Simulation summary

| formula | symmetry | case | theory | result |
|---|---|---|---|---|
| Ca2AgAu4Ge3 | #115 | - | r²SCAN | formation energy relative to the convex hull 68 meV/atom; E_coh 3.67 eV atom⁻¹; density of states at the Fermi level 0.35 per eV per atom; bare Sommerfeld coefficient 8.2 mJ/(mol K²); D_calc 9.52 g cm⁻³; formation energy with SOC -0.447 eV atom⁻¹ |
| (10-10) Sc3RhNi2Sn3 surface | #189 | t_film = 6.3 Å | PBEsol+DMFT | γ 17.811 mJ/(mol K²) |